Computed values

Calculations on BaAs (Immm, #71) with r2SCAN+rVV10 yield an energy separation between the two highest valence bands of 0.64 eV.
Calculations on Sr2MgTe3 (Pnma) with r2SCAN+rVV10 yield a formation energy relative to the convex hull of 59 meV per atom, a cohesive energy of 3.85 eV atom⁻¹, a density ρ of 4.77 g/cm³ and an E_form (SOC) of -1.635 eV atom⁻¹.
Calculations on K4HClBr2 (P2/m, #10) with HSE06 hybrid DFT yield a calculated band gap Eg of 4.8 eV.
Calculations on Ca3Ni2Si2 (Pbcm, #57) with r2SCAN meta-GGA yield an average Bader charge of Ca of 1.31 e, an average Bader charge of Ni of -0.79 e and an average Bader charge of Si of -1.18 e.